Simulation summary

When Rb2NaInI4 [P2/m] (-0.75% biaxial strain in the (100) plane) is calculated with r2SCAN, the longest Rb–neighbour distance in the first coordination sphere is 3.726 Å and the relative change in the (100) interplanar spacing is 0.896 %.